Simulation summary

## Cu2ZrTeSe2 (space group C2/m)
HSE06 with spin–orbit coupling results
undoped Seebeck coefficient (300 K): 415 μV/K
undoped Seebeck coefficient (600 K): 221 μV/K
undoped Seebeck coefficient (900 K): 152 μV/K

## Ba5Bi2O2 (space group P4/mmm)
HSE06 with spin–orbit coupling results
undoped Seebeck coefficient (300 K): 22 μV/K
undoped Seebeck coefficient (600 K): 12 μV/K
undoped Seebeck coefficient (900 K): 14 μV/K

## ScIr3Si7 (space group R-3c)
r2SCAN with spin–orbit coupling results
remark: The undoped crystal's own electrons and holes change the coefficient by 10 μV/K or more up to 10²⁰ per cm³ at 300 K, up to 10²⁰ at 600 K and up to 10²⁰ at 900 K, and the second set's often at heavier doping and lower temperature too. Those values, of which some even have their sign reversed, hang on the overlap, and on giving electrons and holes the same relaxation time. HSE06 gives these bands no gap
undoped Seebeck coefficient (a, 300 K): -51 μV/K
undoped Seebeck coefficient (a, 600 K): -51 μV/K
undoped Seebeck coefficient (a, 900 K): -24 μV/K
undoped Seebeck coefficient (c, 300 K): -16 μV/K
undoped Seebeck coefficient (c, 600 K): -12 μV/K
undoped Seebeck coefficient (c, 900 K): -3 μV/K

## YRh3Si2 (space group P6/mmm)
r2SCAN with spin–orbit coupling results
remark: The undoped crystal's own electrons and holes change the coefficient by 10 μV/K or more up to 10²¹ per cm³ at 300 K, up to 10²¹ at 600 K and up to 10²¹ at 900 K, and the second set's often at heavier doping and lower temperature too. Those values, of which some even have their sign reversed, hang on the overlap, and on giving electrons and holes the same relaxation time. HSE06 gives these bands no gap
undoped Seebeck coefficient (a, 300 K): -7 μV/K
undoped Seebeck coefficient (a, 600 K): -14 μV/K
undoped Seebeck coefficient (a, 900 K): -21 μV/K
undoped Seebeck coefficient (c, 300 K): -2 μV/K
undoped Seebeck coefficient (c, 600 K): -3 μV/K
undoped Seebeck coefficient (c, 900 K): -3 μV/K

## BaSrGe (space group Pnma)
r2SCAN with spin–orbit coupling results
remark: The undoped crystal's own electrons and holes change the coefficient by 10 μV/K or more up to 10¹⁸ per cm³ at 300 K, up to 10¹⁹ at 600 K and up to 10²⁰ at 900 K, and the second set's often at heavier doping and lower temperature too. Those values, of which some even have their sign reversed, hang on the gap, and on giving electrons and holes the same relaxation time. r2SCAN usually makes a gap too narrow. HSE06 gives these bands a gap of 0.36 eV
undoped Seebeck coefficient (a, 300 K): -160 μV/K
undoped Seebeck coefficient (a, 600 K): -67 μV/K
undoped Seebeck coefficient (b, 300 K): 4 μV/K
undoped Seebeck coefficient (b, 900 K): -36 μV/K

## Ca3Mg2Cu2As4 (space group P-3m1)
HSE06 with spin–orbit coupling results
undoped Seebeck coefficient (600 K): 117 μV/K
undoped Seebeck coefficient (900 K): 95 μV/K

## RhSbO4 (space group I4_1md)
r2SCAN with spin–orbit coupling results
remark: The undoped crystal's own electrons and holes change the coefficient by 10 μV/K or more up to 10¹⁸ per cm³ at 600 K and up to 10²⁰ at 900 K, and the second set's often at heavier doping and lower temperature too. Those values, of which some even have their sign reversed, hang on the gap, and on giving electrons and holes the same relaxation time. r2SCAN usually makes a gap too narrow. HSE06 gives these bands a gap of 1.98 eV
undoped Seebeck coefficient (a, 600 K): -530 μV/K
undoped Seebeck coefficient (a, 900 K): -384 μV/K
undoped Seebeck coefficient (c, 600 K): -530 μV/K
undoped Seebeck coefficient (c, 900 K): -387 μV/K

## Y2Ti2O5S2 (space group I4/mmm)
r2SCAN with spin–orbit coupling results
remark: The undoped crystal's own electrons and holes change the coefficient by 10 μV/K or more up to 10¹⁸ per cm³ at 900 K, and the second set's often at heavier doping and lower temperature too. Those values hang on the gap, and on giving electrons and holes the same relaxation time. r2SCAN usually makes a gap too narrow. HSE06 gives these bands a gap of 1.91 eV
undoped Seebeck coefficient (a, 600 K): -163 μV/K
undoped Seebeck coefficient (a, 900 K): -172 μV/K
undoped Seebeck coefficient (c, 600 K): 1250 μV/K
undoped Seebeck coefficient (c, 900 K): 863 μV/K

## ordered In0.75Al0.25As (space group P-43m)
r2SCAN with spin–orbit coupling results
remark: The undoped crystal's own electrons and holes change the coefficient by 10 μV/K or more up to 10¹⁸ per cm³ at 900 K, and the second set's often at heavier doping and lower temperature too. Those values hang on the gap, and on giving electrons and holes the same relaxation time. r2SCAN usually makes a gap too narrow. HSE06 gives these bands a gap of 0.93 eV
undoped Seebeck coefficient (600 K): -425 μV/K
undoped Seebeck coefficient (900 K): -267 μV/K

## Sr6N2Te3 (space group I4/mmm)
HSE06 with spin–orbit coupling results
undoped Seebeck coefficient (900 K): -373 μV/K

## Bi2MoO6 (space group Cmce)
r2SCAN with spin–orbit coupling results
remark: The undoped crystal's own electrons and holes change the coefficient by 10 μV/K or more up to 10¹⁹ per cm³ at 600 K and up to 10²⁰ at 900 K, and the second set's often at heavier doping and lower temperature too. Those values, of which some even have their sign reversed, hang on the gap, and on giving electrons and holes the same relaxation time. r2SCAN usually makes a gap too narrow
undoped Seebeck coefficient (a, 300 K): -695 μV/K
undoped Seebeck coefficient (a, 600 K): -351 μV/K
undoped Seebeck coefficient (a, 900 K): -235 μV/K
undoped Seebeck coefficient (b, 300 K): 935 μV/K
undoped Seebeck coefficient (b, 600 K): 634 μV/K
undoped Seebeck coefficient (b, 900 K): 517 μV/K

## Zn2Sn2Sb3P (space group C2)
r2SCAN with spin–orbit coupling results
remark: The undoped crystal's own electrons and holes change the coefficient by 10 μV/K or more up to 10¹⁹ per cm³ at 600 K and up to 10¹⁹ at 900 K, and the second set's often at heavier doping and lower temperature too. Those values, of which some even have their sign reversed, hang on the gap, and on giving electrons and holes the same relaxation time. r2SCAN usually makes a gap too narrow. HSE06 gives these bands a gap of 0.55 eV
undoped Seebeck coefficient (best conducting, 300 K): 11 μV/K
undoped Seebeck coefficient (best conducting, 600 K): -34 μV/K
undoped Seebeck coefficient (best conducting, 900 K): -41 μV/K
undoped Seebeck coefficient (second, 300 K): -194 μV/K
undoped Seebeck coefficient (second, 600 K): -127 μV/K
undoped Seebeck coefficient (second, 900 K): -100 μV/K

## Bi3InSn2Se8 (space group C2/m)
r2SCAN with spin–orbit coupling results
remark: The undoped crystal's own electrons and holes change the coefficient by 10 μV/K or more up to 10²⁰ per cm³ at 300 K, up to 10²⁰ at 600 K and up to 10²¹ at 900 K, and the second set's often at heavier doping and lower temperature too. Those values, of which some even have their sign reversed, hang on the gap, and on giving electrons and holes the same relaxation time. r2SCAN usually makes a gap too narrow. HSE06 gives these bands a gap of 0.08 eV
undoped Seebeck coefficient (third, 300 K): 242 μV/K
undoped Seebeck coefficient (third, 600 K): 226 μV/K
undoped Seebeck coefficient (third, 900 K): 228 μV/K

## ordered Hf0.5Ti0.5Se2 (space group P2/m)
HSE06 with spin–orbit coupling results
undoped Seebeck coefficient (300 K): 236 μV/K
undoped Seebeck coefficient (600 K): 109 μV/K
undoped Seebeck coefficient (900 K): 67 μV/K

## K2AgSb (space group Cmcm)
HSE06 with spin–orbit coupling results
undoped Seebeck coefficient (900 K): -719 μV/K

## ZrBr (space group R-3m)
r2SCAN with spin–orbit coupling results
remark: The undoped crystal's own electrons and holes change the coefficient by 10 μV/K or more up to 10²⁰ per cm³ at 300 K, up to 10²⁰ at 600 K and up to 10²⁰ at 900 K, and the second set's often at heavier doping and lower temperature too. Those values, of which some even have their sign reversed, hang on the gap, and on giving electrons and holes the same relaxation time. r2SCAN usually makes a gap too narrow. HSE06 gives these bands a gap of 0.13 eV
undoped Seebeck coefficient (600 K): -11 μV/K
undoped Seebeck coefficient (900 K): -20 μV/K

## copper gallium ditelluride (space group R3m)
r2SCAN with spin–orbit coupling results
remark: The undoped crystal's own electrons and holes change the coefficient by 10 μV/K or more up to 10²⁰ per cm³ at 300 K, up to 10²¹ at 600 K and up to 10²¹ at 900 K, and the second set's often at heavier doping and lower temperature too. Those values, of which some even have their sign reversed, hang on the overlap, and on giving electrons and holes the same relaxation time. r2SCAN can close a real gap. HSE06 gives these bands no gap
undoped Seebeck coefficient (a, 300 K): -3 μV/K
undoped Seebeck coefficient (a, 600 K): -23 μV/K
undoped Seebeck coefficient (a, 900 K): -34 μV/K
undoped Seebeck coefficient (c, 300 K): -41 μV/K
undoped Seebeck coefficient (c, 600 K): -78 μV/K
undoped Seebeck coefficient (c, 900 K): -103 μV/K

## Ag2SnSeS2 (space group Cmc21)
r2SCAN with spin–orbit coupling results
remark: The undoped crystal's own electrons and holes change the coefficient by 10 μV/K or more up to 10¹⁹ per cm³ at 600 K and up to 10²⁰ at 900 K, and the second set's often at heavier doping and lower temperature too. Those values, of which some even have their sign reversed, hang on the gap, and on giving electrons and holes the same relaxation time. r2SCAN usually makes a gap too narrow. HSE06 gives these bands a gap of 1.04 eV
undoped Seebeck coefficient (a, 300 K): -690 μV/K
undoped Seebeck coefficient (a, 600 K): -343 μV/K
undoped Seebeck coefficient (a, 900 K): -238 μV/K
undoped Seebeck coefficient (b, 300 K): -595 μV/K
undoped Seebeck coefficient (b, 600 K): -273 μV/K
undoped Seebeck coefficient (b, 900 K): -177 μV/K

## Ca2ZnN2 (space group I4/mmm)
HSE06 with spin–orbit coupling results
undoped Seebeck coefficient (a, 900 K): 7 μV/K
undoped Seebeck coefficient (c, 900 K): 718 μV/K

## NaCuZrS3 (space group Cmcm)
HSE06 with spin–orbit coupling results
undoped Seebeck coefficient (900 K): 43 μV/K

## As8Te9 (space group R-3m)
HSE06 with spin–orbit coupling results
undoped Seebeck coefficient (a, 300 K): -65 μV/K
undoped Seebeck coefficient (a, 600 K): -46 μV/K
undoped Seebeck coefficient (a, 900 K): -41 μV/K

## LaCuOSe (space group P4/nmm)
r2SCAN with spin–orbit coupling results
undoped Seebeck coefficient (a, 900 K): -367 μV/K

## RhSnSbO6 (space group P42nm)
r2SCAN with spin–orbit coupling results
remark: The undoped crystal's own electrons and holes change the coefficient by 10 μV/K or more up to 10¹⁸ per cm³ at 900 K, and the second set's often at heavier doping and lower temperature too. Those values hang on the gap, and on giving electrons and holes the same relaxation time. r2SCAN usually makes a gap too narrow. HSE06 gives these bands a gap of 2.65 eV; The holes are so heavy that they may hop rather than move in bands, which the calculation assumes
undoped Seebeck coefficient (900 K): -722 μV/K

## Sc2Se3 (space group Fddd)
HSE06 with spin–orbit coupling results
undoped Seebeck coefficient (a, 900 K): -133 μV/K
undoped Seebeck coefficient (b, 600 K): -104 μV/K
undoped Seebeck coefficient (b, 900 K): -85 μV/K
undoped Seebeck coefficient (c, 900 K): -40 μV/K